{"formula": "ordered Ga0.5Al0.5As", "sg": "#115", "xc": "PBEsol", "volume of the unit cell [Å³]": 182.6, "number of atoms in the cell": 8, "volume per atom [Å³]": 22.82}
{"formula": "HfO4W", "sg": "#65", "xc": "PET-OMAD-S (machine-learned potential)", "conventional cell volume [Å³]": 141.8, "number of atoms in the cell": 12}
{"formula": "marcasite-type OsP2", "sg": "Pnnm", "xc": "r2SCAN", "conventional cell volume [Å³]": 88.53, "number of formula units Z": 2}
{"formula": "F5TiTl", "sg": "#62", "xc": "r2SCAN+rVV10", "unit cell volume (Z = 4) [Å³]": 440.4}
{"formula": "Al2HgNb2Si2Zn2", "sg": "#63", "xc": "r2SCAN", "unit cell volume [Å³]": 583.2, "number of formula units Z": 4}
{"formula": "CsF6KPt", "sg": "#163", "xc": "r2SCAN", "cell volume [Å³]": 399.6, "number of formula units Z": 2, "volume per atom [Å³]": 22.20}
{"formula": "Bi2ClIS2", "sg": "#25", "xc": "r2SCAN+D4", "volume of the unit cell [Å³]": 191.4, "number of formula units Z": 1, "volume per atom [Å³]": 31.90}
{"formula": "O5Ti2Zr", "sg": "#15", "xc": "r2SCAN+U", "cell volume V (32 atoms) [Å³]": 380.5}